Calculations on glassy Si$_{31.6}$Mg$_{5.6}$O$_{50.9}$N$_{11.9}$ with DFT-HSE06 (remark: a learned potential made the glass) yield a calculated E$_{g}$ (with band tails) of 4.798 eV.
Calculations on glassy silicon lanthanum oxide (Si$_{0.7}$La$_{0.3}$O$_{1.85}$) with DFT-HSE06 (remark: a learned potential made the glass) yield a calculated E$_{g}$ (with band tails) of 5.968 eV.
With DFT-r2SCAN, we obtain for amorphous Si76Y24 oxide (remark: a learned potential made the glass) a calculated E$_{g}$ (with band tails) of 4.687 eV.
Calculations on amorphous Al65Si35 oxynitride with 34% N with DFT-HSE06 (remark: a learned potential made the glass) yield a calculated E$_{g}$ (with band tails) of 4.308 eV.
With DFT-HSE06, we obtain for glassy aluminum lanthanum silicon oxide (Al$_{0.45}$La$_{0.44}$Si$_{0.11}$O$_{1.555}$) (remark: a learned potential made the glass) a calculated E$_{g}$ (with band tails) of 5.424 eV.
With DFT-HSE06, we obtain for amorphous Si50La41Ti9 oxynitride with 33% N (remark: a learned potential made the glass) a calculated E$_{g}$ (with band tails) of 3.695 eV.
With DFT-HSE06, we obtain for glassy aluminum yttrium silicon oxide (Al$_{0.51}$Y$_{0.29}$Si$_{0.2}$O$_{1.6}$) (remark: a learned potential made the glass) a calculated E$_{g}$ (with band tails) of 5.537 eV.
Calculations on amorphous Si82Ta18 oxynitride with 11% N with DFT-r2SCAN (remark: a learned potential made the glass) yield a calculated E$_{g}$ (with band tails) of 2.906 eV.
Calculations on glassy Si$_{32.5}$Al$_{2.1}$O$_{60.2}$N$_{5.2}$ with DFT-r2SCAN (remark: a learned potential made the glass) yield a calculated E$_{g}$ (with band tails) of 3.893 eV.